First-principles data

Ag3Mg2USe6 [C2/m, monoclinic] by r²SCAN -> conventional cell volume 535.2 Å³, number of atoms in the cell 24